Simulation summary

a learned potential (on structures that it relaxed and DFT didn't) run on pyrochlore Lu₂O₇V₂ (space group Fd3̄m, no. 227), ion: Cu, by: interstitial, directions: 1 finished: migration barrier for interstitial Cu along the easiest path, by a learned potential = 1.50 eV